DFT results

formula; space group; system; theory; remark; result
YMg14Zr; Pm, no. 6; -; r2SCAN; -; "mean Bader charge on yttrium atoms 0.95 e; mean Bader charge on magnesium atoms 0.26 e; mean Bader charge on zirconium atoms -4.59 e"
SiO2 (101) (α-cristobalite type) covered by Fe (110); -; -; r2SCAN+rVV10; -; equilibrium interfacial distance d_0 2.33 Å
Sc6Co5; Immm, no. 71; -; r2SCAN; -; worst-axis resistivity scaling figure of merit ρ_0 × λ 51.0 ×10⁻¹⁶ Ω m²
cubic La (110) on cubic LaAlO3 (110); -; -; r2SCAN+rVV10; this method failed a lab check: work of separation; W_sep 2.25 J/m^2
Sr3MgGe2; Ibam, no. 72; -; r2SCAN; -; formation enthalpy -0.57 eV/atom
CuInF6; R-3, no. 148; -; r2SCAN; -; "shear modulus 33.3 GPa; Young's modulus of elasticity 77.4 GPa; ν 0.16; density ρ 4.87 g cm⁻³; bulk modulus under hydrostatic loading 34.1 GPa; universal anisotropic index 3.3"
Ti4CuAg; P4/mmm; -; HSE06; -; density of electronic states g(E) within roughly 0.2 eV on either side of the Fermi level 0.384 states/eV per atom
NaBrF2; P6_3/mmc, no. 194; -; BEEF-vdW; doubtful: the cell is unstable against strain in DFT; "elastic constant C11 35.60 GPa; elastic constant C12 12.04 GPa; elastic constant C13 19.61 GPa; elastic constant C33 75.10 GPa; elastic constant C44 -3.53 GPa"
FeGaGe2; P4/nmm; -; r2SCAN; -; V/N 16.8 Å^3/atom
Zr6MoSb2; P-62m, no. 189; -; r2SCAN; -; "number of 5p electrons per antimony atom in filled states 3.7; occupied Sb 5p band center relative to the Fermi level -3.61 eV"
TaVI6; P-31m; -; r2SCAN+U+rVV10 shifted to the HSE06 gap; -; "refractive index perpendicular to the c axis at 589 nm 2.61; refractive index at 589 nm for light polarized along c 3.03"
KMgAlBr6; P-31c, no. 163; -; HSE06; -; computed energy band gap 5.05 eV
Pt2TiGa; Pmmn, no. 59; -; r2SCAN; -; "V_zz(Ti) 0.68 ×10²¹ V/m²; η_Q(Ti) 0.83; absolute value of eQV_zz/h at the titanium nucleus 4.05 MHz; highest Ti NQR frequency 0.803 MHz; V_zz(Ga) -2.70 ×10²¹ V/m²; η_Q(Ga) 0.01"
ferroelectric LiNbO3; R3c; W on Nb's site; r2SCAN with HSE06 band edges; -; "charge-state transition level (1+/0) referenced to the VBM 4.24 eV; charge-state transition level (1+/0) under the CBM 0.79 eV"
Sc2CoPt; P4/mmm, no. 123; -; r2SCAN with spin–orbit coupling; -; "MAE density 0.28 MJ/m³; magneto-crystalline anisotropy energy E_MCA 0.12 meV per magnetic atom; spin contribution to the magnetization 0.11 T"
Na2PbHgF8; P2/m; -; r2SCAN; -; "distance between the nearest mercury and fluorine atoms 2.04 Å; distance between the nearest lead and fluorine atoms 2.06 Å; distance between the nearest sodium and fluorine atoms 2.27 Å"
CsZnRhF6; Imma; -; r2SCAN with spin–orbit coupling; -; "spin-splitting energy ΔE (VB) 0.00 meV; valence-band spin-splitting constant 0.00 eV Å; SOC-induced conduction-band spin splitting 0.00 meV; conduction band spin splitting parameter α_c 0.00 eV Å"
zinc selenite; Pnma, no. 62; chlorine on the oxygen site (Cl_O), 8d site (0.19, 0.08, 0.37), growth conditions most favorable to the defect; r2SCAN with HSE06 band edges; -; ΔH_f (E_F = E_VBM + E_g/2) 2.57 eV
AuTa2F12; P-1, no. 2; -; r2SCAN+rVV10; -; "bandgap pressure coefficient α_P -37.4 meV/GPa; computed bandgap volume deformation potential α_V 0.64 eV; computed hydrostatic deformation potential of the lowest direct gap (dE/d ln V) 1.06 eV; slope of ln(magnetic moment) vs. ln(volume) 0.03; bulk modulus under hydrostatic loading 17.0 GPa"
Ba6BiTe2At3; C2/m, no. 12; -; r2SCAN+rVV10; -; "number of 5p electrons per barium atom in filled states 5.9; occupied Ba 5p band center relative to the Fermi level -15.09 eV; number of 6s electrons per bismuth atom in filled states 1.8; occupied Bi 6s band center relative to the Fermi level -10.57 eV; number of 6p electrons per bismuth atom in filled states 5.0; occupied Bi 6p band center relative to the Fermi level -2.08 eV"
SrRuIrSn2; P4/nmm, no. 129; -; r2SCAN; -; V/N 22.4 Å^3/atom
AuZn2Al6; P-62m; -; MACE-MPA-0 (machine-learned potential); -; lowest ω_opt(Γ) (< 0 if imaginary) 63.47 cm-1
Ge2TeS; P2_1/m, no. 11; -; r2SCAN with spin–orbit coupling; The undoped crystal's own electrons and holes change the coefficient by 10 μV/K or more up to 10¹⁸ per cm³ at 600 K and up to 10¹⁹ at 900 K, and the second set's often at heavier doping and lower temperature too. Those values hang on the gap, and on giving electrons and holes the same relaxation time. r2SCAN usually makes a gap too narrow. HSE06 gives these bands a gap of 0.83 eV; "Seebeck coefficient S of the undoped material in its most conductive direction at 600 K 147 μV K⁻¹; Seebeck coefficient S of the undoped material in its most conductive direction at 900 K 152 μV K⁻¹; 300 K undoped thermopower along the axis of second-highest σ 788 μV K⁻¹; 600 K undoped thermopower along the axis of second-highest σ 367 μV K⁻¹; 900 K undoped thermopower along the axis of second-highest σ 185 μV K⁻¹"
VMoNi6; Pmm2, no. 25; -; r2SCAN; -; "plasma energy ħω_p 3.10 eV; square root of the mean-square Fermi velocity 2.33 ×10⁵ m/s; resistivity–mean free path product (ρλ) 13.8 ×10⁻¹⁶ Ω m²; ω_p,min 2.22 eV; max. plasma freq. 4.06 eV; best-axis ρλ 8.27 ×10⁻¹⁶ Ω m²"